Calculated properties

Within DFT-r2SCAN, NiCN2 [P6_3/mmc] is found to have a TN of 321 K, a TMF of 583 K, a paramagnetic Curie–Weiss temperature of -367 K, a magnon bandwidth W of 186 meV and a largest spin-wave velocity of 100 km s⁻¹.
TiRuRhZn [F-43m] was studied in DFT-r2SCAN, where its 3d orbital population per Zn atom (occupied states) equals 9.9 and its occupied Zn 3d band centre relative to EF equals -6.73 eV.
Within DFT-r2SCAN, YPt5Sn2 [Immm] is found to have a plasma frequency of 4.17 eV, a Fermi velocity vF (rms) of 6.65 ×10⁵ m/s, an electrical resistivity times electron MFP of 20.1 ×10⁻¹⁶ Ω m², a smallest principal plasma frequency of 2.55 eV, a maximum plasma energy ħω_p of 4.89 eV and a resistivity–mean free path product along the best axis of 13.2 ×10⁻¹⁶ Ω m².
MgMn2O8 [P-3m1] was studied in r2SCAN+rVV10, where its mass density equals 3.04 g cm⁻³.